Simulation summary

Nb3NiO8 (Cm); DFT (LDA) (remark: another spin order may be lower); net magnetic moment: 1.79 μB/formula unit
lead nickel tungstate (Pb$_{2}$NiWO$_{6}$) (#12); DFT-HSE06 (remark: another spin order may be lower); net magnetic moment: 2.0 μB/formula unit
Mo$_{2}$NaOF$_{5}$ (#5); DFT-r2SCAN; net magnetic moment: 0.00 μB/formula unit
Mn2TeO6 (Pbcm); r2SCAN+U; net magnetic moment: 8.00 μB/formula unit
CrAuCuO$_{5}$ (#65); r2SCAN+U (remark: the magnetic order is undecided); net magnetic moment: 2.31 μB/formula unit
UHgO$_{4}$ (#65); DFT-r2SCAN; net magnetic moment: 0.00 μB/formula unit
ThZr3Pt4 (Pmma); DFT-r2SCAN; net magnetic moment: 0.00 μB/formula unit
Fe$_{2}$Mo$_{3}$ (#123); DFT-PBEsol (remark: another spin order may be lower); net magnetic moment: 3.80 μB/formula unit
Gd2CdPb2 (P4/mbm); DFT-r2SCAN; net magnetic moment: 0.00 μB/formula unit
CrNb$_{2}$TiN$_{4}$ (#160); DFT (LDA) (remark: another spin order may be lower); net magnetic moment: 1.89 μB/formula unit
PtCo$_{2}$Fe (#10); DFT (LDA) (remark: another spin order may be lower); net magnetic moment: 6.15 μB/formula unit
Ti$_{4}$Sb$_{7}$Se$_{17}$ (#2); r2SCAN+D4; net magnetic moment: 0.00 μB/formula unit
NiMn$_{3}$Fe$_{12}$ (#221); DFT-PBEsol (remark: another spin order may be lower); net magnetic moment: 29.07 μB/formula unit
AlGaTi$_{3}$C$_{2}$ (#156); DFT-r2SCAN; net magnetic moment: 0.00 μB/formula unit
CrMgB$_{4}$ (#119); DFT-r2SCAN; net magnetic moment: 0.00 μB/formula unit
FeCo3 (Pmm2); DFT-PBE (remark: another spin order may be lower); net magnetic moment: 7.42 μB/formula unit
TiGe$_{2}$O$_{6}$ (#136); DFT-r2SCAN; net magnetic moment: 0.00 μB/formula unit
AlSbO$_{3}$S (#63); r2SCAN+rVV10; net magnetic moment: 0.00 μB/formula unit
WCrO$_{4}$ (#113); DFT-HSE06; net magnetic moment: 0.00 μB/formula unit
CoSr$_{2}$O$_{2}$Cl$_{2}$ (#139); optB88-vdW (remark: other calculations of this phase find no net moment); net magnetic moment: 2.28 μB/formula unit
Ta$_{2}$Ti$_{2}$Sc$_{9}$C$_{11}$ (#1); DFT-r2SCAN (remark: the magnetic order is undecided); net magnetic moment: 0.97 μB/formula unit
Tm6Ni3Zn2 (Imm2); DFT-r2SCAN (remark: 4f moments left out; the magnetic order is undecided); net magnetic moment: 0.32 μB/formula unit
caesium tetrafluoroborate (CsBF$_{4}$) (#62); r2SCAN+rVV10; net magnetic moment: 0.00 μB/formula unit
Ag$_{3}$La$_{2}$Ca$_{3}$SbF$_{18}$ (#143); DFT-r2SCAN; net magnetic moment: 0.00 μB/formula unit